{"compound": "film of LaOCl(001) on VN(100)", "method": "r2SCAN+rVV10", "remark": "this method missed its lab check", "ion-clamped dielectric constant of the film perpendicular to its plane": 3.95}
{"compound": "film of hexagonal BN(0001) on HfN(100)", "method": "r2SCAN+rVV10", "remark": "this method missed its lab check", "ion-clamped dielectric constant of the film perpendicular to its plane": 2.73}
{"compound": "Pn-3m SiC2N4(100), distorted by relaxation, on Im-3m Nb(100)", "method": "r2SCAN+rVV10", "remark": "this method missed its lab check", "ion-clamped dielectric constant of the film perpendicular to its plane": 2.33}